| Formula | Symmetry | System | Theory | Remark | Formation energy [eV per atom] | measured |
|---|---|---|---|---|---|---|
| CsTl(SO4)2 | P-3 | - | DFT-r2SCAN | - | -1.52 | - |
| Na2Tl2CoF6 | No. 12 | - | r²SCAN+U | - | -2.38 | - |
| CdHg6Te7 | No. 160 | - | rev-vdW-DF2 | doubtful: it includes the strain energy of another functional's geometry | -0.12 | - |
| MgIrAs2Se6 | No. 4 | - | r²SCAN+rVV10 | - | -0.45 | - |
| CeRh2As | Pnma | - | DFT-r2SCAN | - | -0.94 | - |
| YMg2Zn10 | Fmmm | - | DFT-r2SCAN | - | -0.15 | - |
| TaCoNiAl | No. 216 | 1/1 SL | DFT (LDA) | - | -0.48 | - |
| Y4BiS2 | No. 63 | - | r²SCAN+rVV10 | - | -1.66 | - |
| Na3Bi2SbTe6 | No. 12 | - | PET-MAD-S 1.6 (machine-learned potential) | - | -0.62 | - |
| WPt9Zn2 | No. 123 | - | DFT-r2SCAN | - | -0.37 | - |
| Ca2PdGa | No. 160 | - | r²SCAN+rVV10 | - | -0.55 | - |
| SrW0.75Cr0.25O4 | No. 88 | random substitutional alloy | DFT-r2SCAN | - | -2.80 | - |
| AlNbO4 | P2/c | - | DFT (LDA) | doubtful: it includes the strain energy of another functional's geometry | -3.21 | - |
| ScAsO4 | Cmmm | - | DFT-r2SCAN | - | -2.36 | - |
| C6H6N4O8 | No. 2 | - | r²SCAN+rVV10 | - | -0.31 | - |
| La4As3S | No. 65 | - | r²SCAN+rVV10 | - | -2.02 | - |
| NbV5Cr6 | No. 71 | - | DFT-r2SCAN | - | 0.07 | - |
| Hf7Mo | P4/mmm | - | SevenNet-0 (machine-learned potential) | - | -0.03 | - |
| ZrTi2Bi | No. 63 | - | DFT-r2SCAN | - | -0.32 | - |
| Ba2UPuS6 | No. 14 | - | r²SCAN+rVV10 | - | -2.15 | - |
| TiSiC2 | P63mc | - | DFT (LDA) | doubtful: it includes the strain energy of another functional's geometry | -0.08 | - |
| C7H6O4S | No. 14 | - | r²SCAN+rVV10 | - | -0.45 | - |
| Ca6Mg2C | No. 225 | - | DFT-PBEsol | - | 0.00 | - |
| Na3LiPb3O8 | No. 166 | - | DFT-r2SCAN | - | -1.35 | - |
| Ge4P5N3 | No. 146 | - | DFT-PBEsol | - | 0.16 | - |
| RbTlPbBr6 | P312 | - | r²SCAN+rVV10 | - | -1.03 | - |
| CaC2-III | No. 12 | - | DFT-HSE06 | - | -0.01 | CaC2 (C11, I4/mmm): formation enthalpy -59.8 kJ/mol (298 K) |
| Mg4ZnSn | R-3m | - | DFT-r2SCAN | - | -0.08 | - |
| Ba2ZnAsSb | No. 11 | - | MACE-MPA-0 (machine-learned potential) | - | -0.89 | - |
| BaAg2Si | No. 160 | - | MACE-MPA-0 (machine-learned potential) | - | -0.16 | - |
| Ba2Sr2CdSc2HfO8Te2 | No. 119 | - | DFT-r2SCAN | - | -3.06 | - |
| Sc4AgNi2Mg | No. 166 | - | BEEF-vdW | - | -0.25 | - |